Simulation summary

We ran r²SCAN on Zr3S (Cmcm) and found that its plasma energy ħω_p along a is 2.7 eV, its plasma frequency along the b axis is 2.7 eV and its ħω_p,c is 2.4 eV. When tetragonal BaAl2Si2 (barium aluminum silicide) (I4/mmm) is calculated with r²SCAN, the plasma energy ħω_p along a is 3.0 eV and the ħω_p,c is 2.7 eV. When tetragonal SrPd2SnSi (strontium palladium tin silicide) (P4/nmm) is calculated with PBEsol + SOC, the ωp is 4.7 eV, the rms electron speed at EF is 0.60 ×10⁶ m/s, the total density of states at EF (spin up + spin down) is 0.47 per eV per atom, the electron–phonon coupling constant λ is 0.59, the electron-phonon coupling parameter for transport is 0.64 and the phonon energy at which the cumulative transport electron-phonon coupling reaches half its total is 8.6 meV. When tetragonal Ho2CdGe2 (holmium cadmium germanide) (P4/mbm) is calculated with r²SCAN, the ωp is 3.0 eV, the rms electron speed at EF is 0.53 ×10⁶ m/s, the total density of states at EF (spin up + spin down) is 0.27 per eV per atom, the electron–phonon coupling constant λ is 0.28, the electron-phonon coupling parameter for transport is 0.31 and the phonon energy at which the cumulative transport electron-phonon coupling reaches half its total is 13 meV. We ran r²SCAN on rhombohedral Ti5C4O (R-3m) and found that its ωp is 3.8 eV, its rms electron speed at EF is 0.36 ×10⁶ m/s, its total density of states at EF (spin up + spin down) is 0.45 per eV per atom, its electron–phonon coupling constant λ is 1.08, its electron-phonon coupling parameter for transport is 1.21 and its phonon energy at which the cumulative transport electron-phonon coupling reaches half its total is 31 meV. We ran r²SCAN on tetragonal Au4Al3 intermetallic (I4/mmm) and found that its plasma energy ħω_p along a is 5.2 eV and its ħω_p,c is 4.0 eV. When hexagonal LaRhSn intermetallic (P-62m) is calculated with r²SCAN, the ωp is 2.7 eV, the rms electron speed at EF is 0.25 ×10⁶ m/s, the logarithmic average phonon frequency ω_log is 11 meV, the ħω̄_2 is 12 meV, the electron-phonon coupling constant λ times mean square phonon energy is 140 meV² and the λ-weighted median phonon energy is 11 meV. When orthorhombic Mo2C (molybdenum carbide) (Pbcn) is calculated with r²SCAN, the ωp is 4.7 eV, the rms electron speed at EF is 0.44 ×10⁶ m/s, the logarithmic average phonon frequency ω_log is 23 meV, the ħω̄_2 is 33 meV, the electron-phonon coupling constant λ times mean square phonon energy is 770 meV² and the λ-weighted median phonon energy is 21 meV. We ran r²SCAN on δ-AuSn and found that its ωp is 7.4 eV, its rms electron speed at EF is 1.23 ×10⁶ m/s, its total density of states at EF (spin up + spin down) is 0.32 per eV per atom, its electron–phonon coupling constant λ is 0.55, its electron-phonon coupling parameter for transport is 0.57 and its phonon energy at which the cumulative transport electron-phonon coupling reaches half its total is 5.6 meV. When orthorhombic BaZn3 intermetallic (Pmmn) is calculated with r²SCAN, the ωp is 4.4 eV, the rms electron speed at EF is 0.54 ×10⁶ m/s, the total density of states at EF (spin up + spin down) is 0.60 per eV per atom, the electron–phonon coupling constant λ is 0.74, the electron-phonon coupling parameter for transport is 0.72 and the phonon energy at which the cumulative transport electron-phonon coupling reaches half its total is 8.4 meV.